Calculated properties

r²SCAN run on AgTaF6 (space group R-3) finished: formation energy from the elements = -2.96 eV per atom
GGA-PBEsol run on Hf2CN (space group R-3m) finished: bulk resistivity at room temperature = 10.2 μΩ cm